Calculated properties

[PBEsol] hexagonal InGaO3 (P63/mmc), +1.6% uniaxial strain along [0001], other dimensions held: frequency of the lowest Γ-point optical mode (negative values denote imaginary frequencies) = 80.71 cm⁻¹
[r2SCAN] RhSb (P63/mmc): theoretical band gap = 0.0 eV